BaCaS2 [No. 194] by r²SCAN+rVV10 shifted to the HSE06 gap -> refractive index at 589 nm (across c) 2.22, refractive index at 589 nm (along c) 2.29
AgHfO(PO4) [No. 15] by r²SCAN shifted to the HSE06 gap -> refractive index at 589 nm (perpendicular to the bc plane) 1.80, refractive index at 589 nm (along b) 1.85, refractive index at 589 nm (along c) 1.91
SrCaH4 [No. 62] by r²SCAN shifted to the HSE06 gap -> refractive index at 589 nm (along a) 2.01, refractive index at 589 nm (along b) 1.97, refractive index at 589 nm (along c) 2.00
AlNpO3 [No. 167] by r²SCAN shifted to the HSE06 gap -> refractive index at 589 nm (across c) 2.21, refractive index at 589 nm (along c) 2.19
C12H28Cd3N30O2 [No. 5] by r²SCAN+rVV10 shifted to the HSE06 gap -> refractive index at 589 nm (along b) 1.72, refractive index at 589 nm (nearly perpendicular to the bc plane) 1.74, refractive index at 589 nm (at 7° from c) 1.86
ZnZrNb2O8 [No. 3] by r²SCAN shifted to the HSE06 gap -> refractive index at 589 nm (along b) 2.18, refractive index at 589 nm (at 29° from c) 2.27, refractive index at 589 nm (at 30° from a) 2.32
Cs2(OH)At [No. 11] by r²SCAN+rVV10 shifted to the HSE06 gap -> refractive index at 589 nm (along b) 1.79, refractive index at 589 nm (at 37° from a) 1.79, refractive index at 589 nm (at 18° from c) 1.80
BaTcO4Br [No. 12] by r²SCAN+rVV10 shifted to the HSE06 gap -> refractive index at 589 nm (along b) 2.00, refractive index at 589 nm (nearly perpendicular to the ab plane) 2.04, refractive index at 589 nm (at 3° from a) 2.10
Ba3Zn6Si4TeO20 [No. 12] by r²SCAN shifted to the HSE06 gap -> refractive index at 589 nm (along b) 1.75, refractive index at 589 nm (at 16° from a) 1.76, refractive index at 589 nm (at 33° from c) 1.78
Rb2K3TcO6 [No. 12] by r²SCAN shifted to the HSE06 gap -> refractive index at 589 nm (along b) 2.20, refractive index at 589 nm (at 7° from a) 2.21, refractive index at 589 nm (nearly perpendicular to the ab plane) 2.25
SrPbTe2 [No. 123] by r²SCAN shifted to the HSE06 gap + spin-orbit coupling -> refractive index at 589 nm (across c) 4.34, refractive index at 589 nm (along c) 4.35
La4Al2O9 [P21/c] by r²SCAN shifted to the HSE06 gap -> refractive index at 589 nm (at 5° from c) 1.88, refractive index at 589 nm (along b) 1.89, refractive index at 589 nm (nearly perpendicular to the bc plane) 1.90
Na6MgS4 [P63mc] by r²SCAN shifted to the HSE06 gap -> refractive index at 589 nm (across c) 1.95, refractive index at 589 nm (along c) 1.94
TmI3 [No. 12] by r²SCAN+rVV10 shifted to the HSE06 gap -> refractive index at 589 nm (perpendicular to the ab plane) 2.14, refractive index at 589 nm (along a) 2.19, refractive index at 589 nm (along b) 2.19
GdSbO4 [No. 14] by r²SCAN shifted to the HSE06 gap -> refractive index at 589 nm (at 19° from a) 1.98, refractive index at 589 nm (at 28° from c) 2.02, refractive index at 589 nm (along b) 2.03
In2Ti2O7 [No. 12] by r²SCAN shifted to the HSE06 gap -> refractive index at 589 nm (at 32° from c) 2.00, refractive index at 589 nm (along b) 2.02, refractive index at 589 nm (at 21° from a) 2.06